Simulation summary

Q: What does r2SCAN+rVV10 give for CeScSi [#139]?
A: The proportion of the equilibrium crystal habit covered by {001} faces is 20.6 %.